Crystal  Symmetry  System  Theory  Remark  Result  expt.
MgPtTe2  No. 71  -  r2SCAN+rVV10  -  electric field gradient (EFG) V_zz at magnesium nuclei -1.59 ×10²¹ V/m²; quadrupole asymmetry parameter for magnesium 0.58; magnitude of C_Q(Mg) 7.65 MHz; highest NQR transition frequency for Mg 2.17 MHz; electric field gradient (EFG) V_zz at tellurium nuclei -29.7 ×10²¹ V/m²; quadrupole asymmetry parameter for tellurium 0.41  -
Ba2Au3Ga  Pmm2  -  DFT-r2SCAN  -  rigidity modulus 17.4 GPa; tensile modulus 46.6 GPa; Poisson's ratio 0.34; D_calc 9.19 g cm⁻³; modulus of hydrostatic compression 46.3 GPa; elastic anisotropy (universal index) 0.34  -
spinel N4Sn3  -  -  vdW-DF-cx  -  shear modulus of a randomly oriented polycrystal 96.5 GPa; aggregate Young's modulus 244 GPa; isotropic transverse contraction ratio 0.266; stiffness matrix element C11 258 GPa; stiffness matrix element C12 132 GPa; stiffness matrix element C13 132 GPa  shear modulus = 64 GPa (γ, spinel, nanoindentation)
MgNi3Sn2  No. 191  -  DFT-r2SCAN  metallic, and in good metals electrons carry most of the heat  K/μ 2.52; speed of longitudinal sound waves 4.86 km s⁻¹; transverse sound velocity 2.47 km s⁻¹; average acoustic velocity 2.77 km s⁻¹; θ_D 323 K; theoretical minimum κ_L 0.83 W m-1 K-1  -
CrCl2F4  C2/m  -  r2SCAN+rVV10  -  unscreened Drude plasma energy 2.10 eV; minimum unscreened plasma energy over polarizations 0.11 eV; lowest-energy plasmon 2.15 eV; width Δ(ħω) of the transparency band above the plasmon 2.69 eV; solar absorptance at zero transmittance 72 %; luminous transmittance of a 10 nm thick film 96 %  -
Ca2AgZn2P3  P63/mmc  -  DFT-r2SCAN  -  single-crystal elastic constant C11 150 GPa; single-crystal elastic constant C12 55.8 GPa; single-crystal elastic constant C13 33.5 GPa; single-crystal elastic constant C33 111 GPa; single-crystal elastic constant C44 36.9 GPa  -
α-GdKO8W2  -  temp. 600 K  DFT-r2SCAN  -  κ_L,a 1.4 W m-1 K-1; lattice thermal conductivity along the b axis 1.2 W m-1 K-1; lattice thermal conductivity κ_l in the c direction 1.9 W m-1 K-1  -
amorphous Fe–Pt–Si–B alloy (63 at.% Fe, 15 at.% Pt, 12 at.% Si and 10 at.% B)  -  -  DFT-r2SCAN  a learned potential made the glass  specific heat capacity in the harmonic approximation at 500 K 0.346 J/(g K); specific heat capacity in the harmonic approximation at 600 K 0.351 J/(g K)  -
C5H5NO5S  No. 19  -  r2SCAN+rVV10  -  hole effective mass along a 4.8 m0; hole mass parallel to the c-axis 5.5 m0; hole effective mass along the b axis 10 m0  -
cobalt monosilicide (111) on a BaAu2O4(100) substrate  -  -  r2SCAN+rVV10  this method failed a lab check: work of separation  interfacial work of separation 4.05 J/m²  -
Br5ClCs2Np  No. 107  -  r2SCAN+U  -  mean energy of the filled bromine 4p states measured from the valence band edge -1.12 eV; per-atom electron population of the occupied Cl(3p) states 5.4; mean energy of the filled chlorine 3p states measured from the valence band edge -1.76 eV  -
HSe2Y  No. 11  ultrathin sheet, thickness 1 layer  r2SCAN+D3(BJ)  -  surface electron affinity 4.09 eV  -
Al2Ba3In3Pt3Zn  No. 8  -  PET-OMat-S (machine-learned potential)  -  formation energy from the elements -0.60 eV atom⁻¹  -
Ag2CdS2Se2Si  No. 5  -  DFT-r2SCAN  -  formation energy from the elements -0.50 eV atom⁻¹  -
BeSe  No. 129  -  r2SCAN+rVV10  -  electron DOS effective mass 0.50 m0; N_c at 300 K 8.9e+18 per cm³; splitting between the lowest and second-lowest conduction bands 1.08 eV; hole effective mass 0.66 m0; m_dh* 1.9 m0; valence-band effective DOS at 300 K 6.6e+19 per cm³  -
BaMg5Si3  Cmcm  -  HSE06 + spin-orbit coupling  -  S_c (undoped, 300 K) -94 μV K⁻¹; S_c (undoped, 600 K) -59 μV K⁻¹; S_c (undoped, 900 K) -34 μV K⁻¹  -
Mg2O6SbSc  No. 146  conduction electrons  r2SCAN + spin-orbit coupling  -  highest power factor normalised by the relaxation time at 300 K with a Seebeck coefficient of magnitude no less than 100 microvolts per K 2.9 ×10¹⁰ W/(m K² s)  -
Pd5Se2  C2/c  (001) surface, 8.2 Å film  r2SCAN+SOC  doubtful: it includes the strain energy of another functional's geometry  surface energy 0.89 J/m²  -
amorphous zinc tungsten gallium oxide (W/(Zn+W+Ga) = 0.17, Ga/(Zn+W+Ga) = 0.14)  -  -  r2SCAN+rVV10  a learned potential made the glass  optical relative permittivity ε_opt 3.91; static dielectric constant (electronic + ionic) 12.7  -
Ta8Mn  I4/mmm  -  DFT-r2SCAN  -  density of states at the Fermi level 1.10 per eV per atom  -
AlCl6MgRb  No. 163  -  DFT-HSE06  -  theoretical E_gap 6.53 eV  -
HfSiZn2  No. 123  -  DFT-r2SCAN  -  perceptual lightness L* 78; a* 1; CIELAB yellow-blue coordinate b* -4; CIELAB chroma 4  -
C9H8MgN2O6  Cc  -  r2SCAN+rVV10  -  bulk modulus B 22 GPa  -
PbHg4Te3Se2  C2/m  -  PET-MAD-S 1.6 (machine-learned potential)  without LO-TO splitting  highest optical phonon frequency at Γ 144 cm-1  -
β-N4Si3  -  germanium–hydrogen complex (Ge_Si–H_i)  PBE0  some electrons of Ge_Si–H_i(-3) may be the host's own  binding energy E_b (> 0 is attractive) for (Ge_Si–H_i)^{-3} formed from Ge_Si^{-2} + H_i^{-1} -0.85 eV  -
Cu3La4Sb8  No. 121  -  r2SCAN+rVV10  -  perceptual lightness L* 71; a* 0.00; CIELAB yellow-blue coordinate b* -1; CIELAB chroma 1  -
I4PbRa  No. 12  -  r2SCAN+rVV10  -  formation energy from the elements -1.31 eV atom⁻¹  -
BF7Sn2  No. 62  neutral fluorine vacancy (VF), lattice site 8d, (x, y, z) = (0.16, 0.5, 0.86), μ_F at the F-rich limit  r2SCAN+rVV10  -  formation energy before geometry optimization 5.37 eV; ΔM_tot 1 μB  -
Cd2SnSSe2  P-3m1  -  DFT-HSE06  doubtful  theoretical E_gap 0.21 eV  -
film of indium on cadmium telluride (001)  -  -  DFT-r2SCAN  -  interfacial energy per unit area (γ_int) 0.13 J/m²  -
AsCuO4  No. 12  cobalt incorporated on the copper sublattice (CoCu)  r2SCAN+rVV10 with HSE06 band edges  further charges may be stable  N_unpaired (q = +1) 3; N_unpaired (q = 0) 2  -
amorphous WO3  -  interstitial Cl, mean over sites  DFT-HSE06  this method missed its lab check; a learned potential made the glass; only 3 of 6 sites gave a value  vertical CTL (-1 → 0) vs. VBM 0.15 eV; vertical defect level below E_c, charge state -1 to 0 3.53 eV  -